Computed values

Crystal  Space group  Functional  Magnetic moment per formula unit [μB]
rhombohedral F₆GeW  #148  r²SCAN+U  0.00
trigonal Sr₂Ni₃ intermetallic  #164  r²SCAN+rVV10  0.59